We ran SevenNet-l3i5 (machine-learned potential) on Ca₂OBrI in C2/m, no. 12 and found that its lowest zone-center optical phonon frequency (negative if imaginary) is 39.59 cm-1.

We ran r²SCAN on Zr<sub>3</sub>Ti<sub>2</sub>Al<sub>4</sub> in C2/m and found that its density of states at the Fermi energy is 0.52 per eV per atom.

When a (010)-oriented surface of VMo<sub>3</sub> in Immm (4.4 Å thick layer) is calculated with HSE, the calculated band gap E<sub>g</sub> is 0.00 eV.

When Ba<sub>4</sub>IrAuBr<sub>2</sub> in P2/m is calculated with r2SCAN+rVV10, the ħω_p is 2.65 eV, the Fermi velocity v<sub>F</sub> (rms) is 3.83 ×10⁵ m/s, the product of electrical resistivity ρ and carrier mean free path λ is 28.1 ×10⁻¹⁶ Ω m², the ħω_p,min is 1.38 eV, the ħω_p (max) is 3.20 eV and the resistivity–mean free path product along the best axis is 20.5 ×10⁻¹⁶ Ω m².

We ran MACE-MPA-0 (machine-learned potential) on Ag2ZnGeTe4 in I-4 (+1.2% shear strain between [100] and [001]) and found that its lowest zone-center optical phonon frequency (negative if imaginary) is 31.10 cm-1.

When Ge and Ta on each other's sites in TaGe2 in P6222 (charge: 0) is calculated with r²SCAN, the ΔE for site exchange of a nearby atom pair is 3.87 eV.

We ran r2SCAN with HSE06 band edges on S<sub>O</sub> in tetragonal diarsenic pentoxide (8b position, fractional coordinates 0.02, 0.76, 0.67) and found that its number of unpaired electrons (q = +1) is 1 and its number of unpaired electrons (q = 0) is 0.00.

We ran r²SCAN on Cu<sub>2</sub>Zn<sub>7</sub> in P-31m and found that its cell volume per atom is 13.3 Å^3/atom.

When NaPrCu<sub>2</sub>F<sub>8</sub> in I422 is calculated with r2SCAN shifted to the HSE06 gap, the RI at 589 nm (polarization ⊥ c) is 1.49 and the refractive index n<sub>c</sub> at 589 nm is 1.51.

We ran r2SCAN with HSE06 band edges on Ga<sub>Bi</sub> in BiGaTeO<sub>6</sub> in P312 (defect formation energy minimized over growth conditions) and found that its formation energy with the Fermi level at midgap is 2.61 eV.

We ran r²SCAN on U<sub>2</sub>Fe<sub>3</sub>Si<sub>5</sub> in Ibam and found that its ⟨q<sub>Bader</sub>⟩(U) is 1.44 e, its ⟨q<sub>Bader</sub>⟩(Fe) is -0.35 e and its ⟨q<sub>Bader</sub>⟩(Si) is -0.36 e.

We ran HISS on NaCaLaCl<sub>6</sub> in P3 and found that its lowest zone-center optical phonon frequency (negative if imaginary) is 64.75 cm-1.

When Ca<sub>4</sub>As<sub>2</sub>Te in Fd-3m is calculated with r2SCAN+rVV10, the ⟨V<sub>Bader</sub>⟩(Ca) is 16.8 Å^3, the ⟨V<sub>Bader</sub>⟩(As) is 51.8 Å^3 and the ⟨V<sub>Bader</sub>⟩(Te) is 72.4 Å^3.

When Li<sub>4</sub>SnSe<sub>4</sub> in Pnma is calculated with r2SCAN+rVV10, the density is 3.78 g/cm^3, the decomposition energy (negative if stable) is -2 meV/atom and the cohesive energy E<sub>c</sub> is 3.41 eV/atom. As measured, it has a density of 3.791 g/cm³ (orthorhombic, single crystal, calculated from X-ray cell).

When magnesium molybdate (MgMoO<sub>4</sub>) in C2/c is calculated with HSE, the calculated bandgap in the monolayer limit is 4.77 eV.

When a (010)-oriented surface of Ca<sub>2</sub>InN in Cmcm (outermost layer half a plane of In, subsurface In) is calculated with r²SCAN, the WF is 4.25 eV.

When YPd4As2 in Cmmm is calculated with r²SCAN, the density of states at the Fermi energy is 0.38 per eV per atom.

When ZnHfN<sub>2</sub> in P3m1 is calculated with HSE, the ε<sub>inf</sub> is 6.82, the index of refraction (n) is 2.61, the linear birefringence is 0.233, the normal-incidence reflectance below the band gap is 0.199 and the optical polarizability is 7.59 Å³ per formula unit.

When Cu<sub>3</sub>Mo<sub>2</sub>O<sub>9</sub> in Pnma is calculated with r2SCAN+U, the Cu 3d orbital occupancy per atom is 9.1, the mean energy of the filled copper 3d states measured from the valence band edge is -3.09 eV, the Mo 4d orbital occupancy per atom is 3.4, the mean energy of the filled molybdenum 4d states measured from the valence band edge is -4.15 eV, the O 2p orbital occupancy per atom is 4.9 and the mean energy of the filled oxygen 2p states measured from the valence band edge is -2.72 eV.

When KCaRhCl<sub>6</sub> in P-31c is calculated with r2SCAN+rVV10, the ΔE<sub>hull</sub> is 45 meV/atom, the cohesive energy E<sub>c</sub> is 3.71 eV/atom and the density is 2.64 g/cm^3.

When Sc<sub>2</sub>Hf<sub>2</sub>Zr in R-3m is calculated with r²SCAN, the first-neighbor distance r(Hf–Hf) is 3.08 Å, the first-neighbor distance r(Sc–Sc) is 3.20 Å and the first-neighbor distance r(Zr–Zr) is 3.20 Å.

When vanadium(IV) oxide (VO<sub>2</sub>) in C2/m is calculated with GW (G₀W₀@HSE06), the calculated minimum direct band gap is 2.66 eV, the calculated E<sub>g</sub>^SOC is 2.14 eV, the VBM splitting between the two spin channels is 2.01 eV, the energy separation between the spin-up and spin-down conduction band minima is 0.37 eV, the quasiparticle residue at the top of the valence band is 0.74 and the quasiparticle weight at the conduction band minimum is 0.74. In the lab, VO2 (monoclinic M) shows a band gap of 0.7 eV (approximate, insulating low-temperature phase).

When F on Cl's site in C10Cl8 in P21/c (site 4e at 0.25 0.57 0.26, in equilibrium with the phases into which the crystal would decompose) is calculated with r2SCAN+rVV10 with HSE06 band edges, the formation energy in the 0 charge state with the Fermi level at the valence band maximum is 0.40 eV.

When RaTiSi<sub>3</sub>O<sub>9</sub> in P-6c2 is calculated with r²SCAN, the principal component of the electric field gradient at the silicon site is 2.96 ×10²¹ V/m² and the EFG asymmetry (Si) is 0.53.

We ran r²SCAN on a (01-12)-oriented surface of Ca<sub>2</sub>YSbO<sub>6</sub> in R-3 (outermost layer CaO, subsurface CaO and, on the other side, outermost layer O, subsurface O and YSb) and found that its mean surface energy γ is 1.23 J/m², its occupied surface-state energy referenced to the valence band top is 0.41 eV, its offset of the empty surface band minimum below the bulk CBM is 1.34 eV and its directionally averaged mean tensile surface stress f is 1.2 N/m.

We ran r²SCAN on TlH2PO4 in P21/c and found that its effective electron mass in the b direction is 0.48 m_e and its effective mass of electrons along the crystallographic a axis is 1.0 m_e.

We ran r²SCAN on Cr5Te2Se6 in C2/m and found that its Cr 3d partial density of states at the Fermi level per eV per Cr atom is 0.28, its Te 5s partial density of states at the Fermi level per eV per Te atom is 0.009, its Te 5p partial density of states at the Fermi level per eV per Te atom is 0.40 and its Se 4p partial density of states at the Fermi level per eV per Se atom is 0.29.

We ran r2SCAN + SOC on Sr4SbPBr2 in P2/m and found that its spin splitting of the valence band is 0.00 meV, its spin-splitting parameter α of the valence band is 0.00 eV Å, its energy separation of the spin-split conduction bands is 0.00 meV and its spin-splitting coefficient α<sub>CB</sub> is 0.00 eV Å.

We ran r2SCAN+U on YMn3Al4O12 in Im-3 (remark: without LO-TO splitting) and found that its maximum zone-center phonon frequency (no LO-TO splitting) is 700 cm-1.

We ran r²SCAN on La<sub>2</sub>Ir<sub>2</sub>Ga in C2/c and found that its modulus of elasticity in shear is 25.6 GPa, its modulus of elasticity in tension is 71.0 GPa, its ν is 0.39, its density is 10.9 g/cm^3, its bulk modulus under hydrostatic loading is 105 GPa and its universal anisotropy index A^U is 0.20.

When Rb<sub>2</sub>TcI<sub>4</sub>Br<sub>2</sub> in C2/m is calculated with r2SCAN+rVV10, the elastic stiffness C44 is 5.9 GPa, the elastic stiffness C55 is 11.5 GPa, the elastic stiffness C66 is 9.0 GPa, the elastic stiffness C15 is -1.7 GPa, the elastic stiffness C25 is -0.2 GPa and the elastic stiffness C35 is 0.1 GPa.

When MnFe<sub>2</sub>F<sub>6</sub> in P4<sub>2</sub>/mnm is calculated with r2SCAN+U and HSE06, the total (electronic + ionic) dielectric constant is 7.1.